{"formula": "La3BO3N2", "sg": "Pnma", "case": "C on the N site, 4c position, (x, y, z) = (0.24, 0.25, 0.3), growth chemical potentials minimizing the defect's E_form", "xc": "r2SCAN with HSE06 band edges", "formation energy (charge 0, Fermi level at VBM) [eV]": 1.67, "formation energy (charge -1, Fermi level at VBM) [eV]": 3.23}
{"formula": "La3Ni2As2N3", "sg": "I4/mmm", "xc": "r²SCAN", "Re εr at 633 nm wavelength": 8.1, "dielectric loss factor ε″ at 633 nm wavelength": 9.0}
{"formula": "A-type La2O3", "case": "interstitial P atom, in the growth regime where the defect forms most readily", "xc": "r2SCAN with HSE06 band edges", "formation energy (charge -2, Fermi level at VBM) [eV]": 11.82, "formation energy (charge -3, Fermi level at VBM) [eV]": 14.51}
{"formula": "HfFe4Al", "sg": "F-43m", "xc": "r²SCAN", "shear modulus of elasticity [GPa]": 80.0, "modulus of elasticity [GPa]": 200, "Poisson ratio (ν)": 0.25, "density ρ [g/cc]": 8.88, "B [GPa]": 136, "AU": 0.29}
{"formula": "YPd6Ga4", "sg": "P-6m2", "case": "Cd substituting for Ga (9-fold site), 1 in 12", "xc": "HSE06", "remark": "doubtful: it includes the strain energy of another functional's geometry", "substitutional energy [eV]": 1.53}
{"formula": "K2NaInI4", "sg": "P2/m", "xc": "r2SCAN+rVV10", "average electron effective mass [m0]": 0.57}
{"formula": "CdInSbTe", "sg": "R3m", "xc": "r2SCANh", "theoretical Eg^dir [eV]": 0.894}
{"formula": "Rb2U3ZrO12", "sg": "R-3m", "xc": "HSE06", "theoretical energy gap [eV]": 3.75}
{"formula": "Sc3Rh2Ga4", "sg": "C2/m", "xc": "r²SCAN", "free-carrier plasma frequency [eV]": 3.82, "√⟨v_F²⟩ [×10⁵ m/s]": 4.39, "ρ·λ [×10⁻¹⁶ Ω m²]": 15.9, "smallest principal plasma frequency [eV]": 3.56, "largest intraband plasma frequency [eV]": 4.11, "best-axis ρλ [×10⁻¹⁶ Ω m²]": 14.8}
{"formula": "CdS", "sg": "P3m1", "xc": "r2SCAN+rVV10", "average electron effective mass [m0]": 0.15, "experiment": "CdS (wurtzite, zincblende): electron mass 0.21 m_e (300 K)"}
{"formula": "HgTaI6", "sg": "C2/m", "xc": "r2SCAN+rVV10", "effective electron mass m*e (∥ [101]) [m0]": 0.12, "electron mass parallel to the b-axis [m0]": 8.3, "effective electron mass m*e (∥ [10−1]) [m0]": 16}
{"formula": "NbIr", "sg": "P4/mmm", "case": "(100) surface, ending in half a plane of Ir over Nb", "xc": "r²SCAN", "isotropic surface stress f (tensile positive) [N/m]": 1.9}
{"formula": "OsBr2Cl8", "sg": "C2/m", "xc": "r2SCAN+rVV10", "total magnetic moment per atom [μ_B/atom]": 0.00}
{"formula": "ZrFe", "sg": "Cmcm", "xc": "r²SCAN", "ρ × λ (worst axis) [×10⁻¹⁶ Ω m²]": 33.6}
{"formula": "Ba4Ir3O10", "sg": "P2_1/c", "case": "(100) slab, top layer O, then Ba and IrO", "xc": "r²SCAN", "surface formation energy [J m-2]": 0.67}
{"formula": "C6H10Cl2N2", "sg": "P-1", "xc": "HSE06", "theoretical min. direct gap [eV]": 4.13, "theoretical fundamental gap including spin–orbit effects [eV]": 4.08}
{"formula": "FeIr3", "sg": "P6_3/mmc", "xc": "r²SCAN", "E_f [eV/atom]": -0.07}
{"formula": "CrB-type VB", "sg": "Cmcm", "case": "at 600 K", "xc": "r²SCAN", "median mean free path of heat-carrying phonons [nm]": 120, "median group speed of heat-conducting phonon modes [km s⁻¹]": 5.7, "median lifetime of heat-carrying phonons [ps]": 18}
{"formula": "CrB", "sg": "P6_3/mmc", "xc": "r²SCAN", "N(E) within ~0.2 eV of EF [states/eV per atom]": 0.686, "Fermi-surface average of vF [10⁵ m/s]": 2.849}
{"formula": "V3InO6", "sg": "R3", "xc": "PBEsol+DMFT", "maximum PM-phase persistent d-shell moment [Bohr magnetons]": 1.940, "largest unscreened (instantaneous) d-shell local moment [Bohr magnetons]": 2.145}
{"formula": "Sr3LaCo2Ta2O12", "sg": "Pm", "xc": "r2SCAN+U", "hydrostatic pressure coefficient of the energy gap [meV/GPa]": -21.9, "theoretical ∂Eg/∂(ln V) [eV]": 3.50, "theoretical aV (lowest direct gap) [eV]": 3.50, "d(log moment)/d(log volume)": 0.08, "B [GPa]": 160}
{"formula": "Y3IrAl3Sn2", "sg": "P-62m", "xc": "r²SCAN", "zz component of the Y electric-field-gradient tensor in its principal axis system [×10²¹ V/m²]": 2.60, "Y quadrupolar asymmetry parameter ηQ": 0.46, "zz component of the Al electric-field-gradient tensor in its principal axis system [×10²¹ V/m²]": -2.98, "Al quadrupolar asymmetry parameter ηQ": 0.18, "Al quadrupolar coupling constant CQ (absolute value) [MHz]": 10.6, "highest Al NQR frequency [MHz]": 3.15}
{"formula": "KInTe2", "sg": "I4/mcm", "xc": "AMSET (on r2SCAN's bands)", "electron mobility in the photodiode [cm2/V·s]": 85.0, "hole mobility in the photodiode [cm2/V·s]": 14.8}
{"formula": "TaRhPtCu", "sg": "F-43m", "xc": "PBEsol+SOC", "N(E) within ~0.2 eV of EF [states/eV per atom]": 0.745, "Fermi-surface average of vF [10⁵ m/s]": 3.454}
{"formula": "NbPd6Cu", "sg": "P4/mmm", "xc": "r²SCAN", "interband contribution to ε2 at 0.5 eV": 36, "interband contribution to ε2 at 0.75 eV": 37, "interband contribution to ε2 at 1 eV": 35, "interband contribution to ε2 at 1.25 eV": 37, "interband contribution to ε2 at 1.5 eV": 47, "interband contribution to ε2 at 2 eV": 47}
{"formula": "KReO4", "sg": "I41/a", "case": "(101) surface, ending in O over O, Re and O, from the bulk band edges", "xc": "HSE06", "surface electron affinity χ [eV]": 4.29}
{"formula": "Tl2HgSiSe4", "sg": "I-42m", "xc": "r2SCAN + spin-orbit coupling", "remark": "The undoped crystal's own electrons and holes change the coefficient by 10 μV/K or more up to 10¹⁸ per cm³ at 900 K, and the second set's often at heavier doping and lower temperature too. Those values hang on the gap, and on giving electrons and holes the same relaxation time. r2SCAN usually makes a gap too narrow. HSE06 gives these bands a gap of 1.10 eV", "undoped electrical conductivity over relaxation time at 600 K [×10¹⁸ per Ω m s]": 0.00076, "undoped electrical conductivity over relaxation time at 900 K [×10¹⁸ per Ω m s]": 0.026}
{"formula": "CaMg9Ag2", "sg": "I4_1/amd", "xc": "r²SCAN", "energy width ΔE of the hyperbolic window [eV]": 0.00, "mean imaginary part of the interband dielectric function from 800 to 2500 nm": 58}
{"formula": "Ba4IrSe", "sg": "C2/m", "xc": "r2SCAN+rVV10", "Fermi-level density of states [per eV per atom]": 0.51}
{"formula": "Ca2HfTiAs4", "sg": "P2/m", "xc": "r²SCAN", "Fermi-level density of states g(EF) in the presence of SOC [per eV per atom]": 0.16}
{"formula": "KZn2TlSb2", "sg": "P-3m1", "xc": "r2SCAN+rVV10", "Zn–Sb nearest-neighbor distance [Å]": 2.60, "Zn–Tl nearest-neighbor distance [Å]": 3.53, "K–Sb nearest-neighbor distance [Å]": 3.67}
{"formula": "RTP (RbTiO(PO4))", "xc": "r2SCAN + spin-orbit coupling", "valence-band spin splitting Δv [meV]": 0.00, "SOC-induced conduction-band spin splitting [meV]": 0.00}